Calculated properties

| crystal | symmetry | case | functional | remark | result |
|---|---|---|---|---|---|
| ThSiS | I4/mmm | free holes | HSE06+SOC | - | Seebeck coefficient at 600 K (doping 1e+18 per cm³) 70 μV/K; Seebeck coefficient at 600 K (doping 1e+19 per cm³) 70 μV/K; Seebeck coefficient at 600 K (doping 1e+20 per cm³) 70 μV/K |
| LaYCu2O4 | P-3m1 | n-type carriers | r²SCAN+SOC | - | Seebeck coefficient at 600 K (doping 1e+18 per cm³) -692 μV/K; Seebeck coefficient at 600 K (doping 1e+19 per cm³) -493 μV/K; Seebeck coefficient at 600 K (doping 1e+20 per cm³) -298 μV/K; Seebeck coefficient at 600 K (doping 1e+21 per cm³) -120 μV/K |
| Al(OH)2Cl·2H2O | C2/c | n-type carriers | r²SCAN+SOC | - | Seebeck coefficient at 600 K (doping 1e+18 per cm³) -491 μV/K; Seebeck coefficient at 600 K (doping 1e+19 per cm³) -296 μV/K; Seebeck coefficient at 600 K (doping 1e+20 per cm³) -122 μV/K |
| Zn2GeSiN4 | I-4 | free holes | r²SCAN+SOC | - | Seebeck coefficient at 600 K (doping 1e+18 per cm³) 830 μV/K; Seebeck coefficient at 600 K (doping 1e+19 per cm³) 632 μV/K; Seebeck coefficient at 600 K (doping 1e+20 per cm³) 434 μV/K; Seebeck coefficient at 600 K (doping 1e+21 per cm³) 238 μV/K |
| Ca2TiO4 | Pnma | n-type carriers | HSE06+SOC | - | Seebeck coefficient at 600 K (doping 1e+18 per cm³) -571 μV/K; Seebeck coefficient at 600 K (doping 1e+19 per cm³) -374 μV/K; Seebeck coefficient at 600 K (doping 1e+20 per cm³) -187 μV/K; Seebeck coefficient at 600 K (doping 1e+21 per cm³) -56 μV/K |
| Sr6P3N | R-3 | n-type carriers | r²SCAN+SOC | - | Seebeck coefficient at 600 K (doping 1e+18 per cm³) -418 μV/K; Seebeck coefficient at 600 K (doping 1e+19 per cm³) -227 μV/K; Seebeck coefficient at 600 K (doping 1e+20 per cm³) -79 μV/K |
| SD-Li2PO2N | - | n-type carriers | HSE06+SOC | - | Seebeck coefficient at 600 K (doping 1e+18 per cm³) -516 μV/K; Seebeck coefficient at 600 K (doping 1e+19 per cm³) -320 μV/K; Seebeck coefficient at 600 K (doping 1e+20 per cm³) -142 μV/K; Seebeck coefficient at 600 K (doping 1e+21 per cm³) -70 μV/K |
| Bi4Ti3O12 | Cc | free holes | r²SCAN+SOC | The holes are so heavy that they may hop rather than move in bands, which the calculation assumes | Seebeck coefficient at 600 K (doping 1e+18 per cm³) 768 μV/K; Seebeck coefficient at 600 K (doping 1e+19 per cm³) 570 μV/K; Seebeck coefficient at 600 K (doping 1e+20 per cm³) 372 μV/K; Seebeck coefficient at 600 K (doping 1e+21 per cm³) 177 μV/K |